DFT results

Formula; Symmetry; Case; Theory; Remark; E_vac − EF [eV]
YScAg2Sn2; P3m1; (0001) surface plane, outermost layer Ag, subsurface Sn and Sc; r2SCAN; -; 4.92
Sc4AsTe3; I4/mmm; (100) surface plane, 5.7 Å film; HSEsol; -; 3.50
DyPd15Sn4; P4/mmm; (115) surface plane; r2SCAN; -; 4.52
TiTa3Si2; F222; (012) surface; r2SCAN; -; 4.15
Sc3MgIn4; I4/mmm; (114) surface plane, outermost layer Sc3MgIn4, subsurface Sc3MgIn4; r2SCAN; -; 3.95
CaNi5Si2; Immm; (110) surface plane, no spin; r2SCAN; -; 3.70
Hf4AlC2; Cmcm; (130) surface plane; r2SCAN; -; 3.93
NbPt2Zn; P4/mmm; (001) surface plane, outermost layer a half layer of Zn, subsurface Pt; r2SCAN; -; 4.29
Ti2NbN4; Cmmm; (021) surface; PBEsol; -; 5.37
HfMnGe; Pnma; (013) surface plane; r2SCAN; -; 4.07
YIr3; R-3m; (10-11) surface, ending in half a plane of Y over Ir; r2SCAN; -; 3.40
SrPt3P; P4/nmm; (201) surface, ending in P over Pt; r2SCAN; -; 4.17
Ta3GaC2; P63/mmc; (0001) surface plane, outermost layer Ga, subsurface Ta; r2SCAN; -; 4.37
Y5Ge3; P63/mcm; (0001) surface plane, outermost layer 2 Y, subsurface Y3Ge3; r2SCAN; -; 2.36
La2NiGa6; Fm-3m; (111) surface plane, 20.4 Å film; PBEsol; -; 4.01
oP10-CrB4; -; (001) surface plane, 8.5 Å film; BEEF-vdW; -; 4.97
Nb7Mo; P4/mmm; (001) surface plane, outermost layer Nb, subsurface Nb, Nb, Nb and Mo; r2SCAN; -; 3.56
Sr11In7; Fm-3m; (100) surface plane, outermost layer a half layer of Sr, subsurface 4 Sr and 4 In; r2SCAN; -; 2.72
Hf5Ge3; P63/mcm; (10-10) surface plane; r2SCAN; -; 4.39
Rh6Sn4B; P63/mmc; (10-11) surface, ending in Rh2Sn over B; r2SCAN; -; 4.72
FeSiB; Cmcm; (151) surface plane; r2SCAN; -; 4.72
La4PTe2S; P2/m; (111) surface, ending in 2 La over PTe2S; r2SCAN+rVV10; -; 2.68
La3Rh2PtSn3; P-62m; (10-10) surface plane, 19.4 Å film; PBEsol; -; 2.81
Mg2Ir5GeB2; P4/mbm; (210) surface plane, outermost layer Mg, subsurface IrGe (out of Ir3Ge) and Mg; r2SCAN; -; 4.60
LaNiBN; P4/nmm; (001) surface plane, outermost layer N, subsurface La; r2SCAN; -; 2.11
Cu2CdSnSe3S; Cm; (110) surface plane, outermost layer a half layer of Se, subsurface Cd; r2SCAN; -; 5.09
L12 TiIr3; Pm-3m; (110) surface, ending in 2 Ir over TiIr; r2SCAN; -; 4.68
Hf8C5N3; R-3m; (01-12) surface, ending in Hf4C2N2 over Hf4C3N; r2SCAN; -; 2.76
BaSr8Ca4; I4/m; (100) surface plane, 7.4 Å film; optB88-vdW; -; 2.59
Rh5Ni; -; (110)-oriented film, about 8 Å thick ({100} on the underlying cubic axes); r2SCAN; -; 5.09
Y8RuCu2; -; (110)-oriented film, about 10 Å thick (on the ordered crystal's own axes), with Lu for the outermost Y; r2SCAN; doubtful; 3.00
Sc4CoNi3; P4/mmm; (110) surface plane, 11.0 Å film; WC; -; 3.20